We ran DFT (PBEsol) on CdZnS2 [P-4m2, tetragonal] (biaxially strained by -1.2% in the (001) plane) and found that its mean atomic volume is 21.6 Å3/atom.